{"compound": "hexagonal LaMg4Cu", "space_group": "P-62m, #189", "method": "linear response in r2SCAN", "electron-phonon coupling λ": 0.35}